spinel MnIn2O4; r2SCAN+U; net magnetic moment 0.00 μB/atom